Calculated properties

[LDA (VWN)] CaMn₂Sb₂ (space group P-3m1) (remark: not the ground state): total magnetic moment per formula unit = 5.66 μB
[RPBE] L10 NiFe (space group P4/mmm): total magnetic moment per formula unit = 3.19 μB
[DFT-r2SCAN] Ti2Ge2AsTe (space group P4mm): total magnetic moment per formula unit = 0.00 μB
[DFT-r2SCAN] Sc4FeIr3 (space group I4/mmm): total magnetic moment per formula unit = 0.00 μB
[r²SCAN+rVV10] CsAlH4 (space group I41/amd): total magnetic moment per formula unit = 0.00 μB
[r²SCAN+U] Li₂CoMnO₄ (space group P1): total magnetic moment per formula unit = 3.00 μB
[DFT-r2SCAN] Li₁₅Cu₈Si₈ (space group R3m): total magnetic moment per formula unit = 0.00 μB
[HSEsol] GdRu₂B₂ (space group Fddd): total magnetic moment per formula unit = 7.01 μB
[r²SCAN+rVV10] Ag2BaSnS4 (space group I222): total magnetic moment per formula unit = 0.00 μB
[r²SCAN+rVV10] Na₂AuSb₂ (space group Cmcm): total magnetic moment per formula unit = 0.00 μB
[DFT-PBEsol] FePt₂Ni (space group P4/mmm): total magnetic moment per formula unit = 4.78 μB
[DFT-PBEsol] YMn6Sn6 (space group P6/mmm): total magnetic moment per formula unit = 12.80 μB
[DFT-PBE] Fe₅Ga₃Sn₂ (space group Cmcm): total magnetic moment per formula unit = 9.45 μB
[DFT-HSE06] La3SnO6 (space group R-3): total magnetic moment per formula unit = 0.00 μB
[DFT-r2SCAN] KBaPt₆Ge₂ (space group I4mm): total magnetic moment per formula unit = 0.00 μB
[DFT-r2SCAN] Cu3Co4MnO12 (space group Im-3): total magnetic moment per formula unit = 4.0 μB
[optB88-vdW] FeSbO4 (space group I41md): total magnetic moment per formula unit = 0.00 μB
[r²SCAN+rVV10] RbNa5Bi2 (space group P3m1): total magnetic moment per formula unit = 0.00 μB
[r²SCAN+rVV10] Ca2ReO5(CN) (space group Pm): total magnetic moment per formula unit = 0.00 μB
[DFT-PBEsol] Cu₃CoSe₄ (space group P-43m) (remark: doubtful; other calculations of this phase find no net moment): total magnetic moment per formula unit = 1.8 μB
[DFT-r2SCAN] Tl2Sr2O5 (space group Ima2): total magnetic moment per formula unit = 0.00 μB
[DFT-r2SCAN] CsH₂PO₃ (space group P2₁/c): total magnetic moment per formula unit = 0.00 μB
[DFT-r2SCAN] Y₂MnPd₉ (space group P4/mmm): total magnetic moment per formula unit = 0.00 μB
[r²SCAN+rVV10] YNI (space group P2₁/c): total magnetic moment per formula unit = 0.00 μB
[r²SCAN+rVV10] FePtB₂ (space group Amm2) (remark: another spin order may be lower): total magnetic moment per formula unit = 1.56 μB
[DFT-r2SCAN] Hf₅Ir₃B (space group P6₃/mcm): total magnetic moment per formula unit = 0.00 μB
[DFT-PBE] In₂Hf₅O₁₃ (space group P1): total magnetic moment per formula unit = 0.00 μB
[DFT-HSE06] TlTeI₃ (space group P2₁/c): total magnetic moment per formula unit = 0.00 μB
[r²SCAN+rVV10] VSn₄S₁₀ (space group P-3m1) (remark: another spin order may be lower): total magnetic moment per formula unit = 1.00 μB
[r²SCAN+rVV10] IrTe₂ (space group P-3m1): total magnetic moment per formula unit = 0.00 μB
[DFT-r2SCAN] Ni₂AsP₂O₁₀ (space group P2₁/m): total magnetic moment per formula unit = 0.00 μB
[DFT-r2SCAN] La₃HfPt₄PbBi₃ (space group P-43m): total magnetic moment per formula unit = 0.00 μB